Simulation summary

Compound; Symmetry; Functional; Result
rock salt scandium monosulphide; #225; GGA-PBE; "cell volume V 142.3 Å³; number of atoms in the cell 8"
CdHg₆S₂SeTe₄; #8; CAM-B3LYP; "unit cell volume 888.3 Å³; number of atoms in the cell 28"
cadmium tetraphosphide; #14; AM05; "unit cell volume (Z = 2) 201.8 Å³; volume per atom 20.18 Å³"
anatase hafnium(IV) oxide; #141; r²SCAN; volume of the unit cell (12 atoms) 165.8 Å³